Ag2S3 (space group R-3m), at 7.5 GPa by HISS => theoretical band gap 0.00 eV
CuYBC(100) slab (space group P4/nmm), 5.3 Å film by HSE06 hybrid DFT => theoretical band gap 0.00 eV
LiW6CCl18 (space group P1) by HSE06 hybrid DFT => theoretical band gap 1.04 eV
KZn4P3 (space group R-3m) by M06 => theoretical band gap 1.81 eV